First-principles data

Compound  Symmetry  Functional  Electronic heat capacity coefficient γ [mJ/(mol K²)]
HfRu2Sb  P4/mmm  PBEsol+DMFT  3.612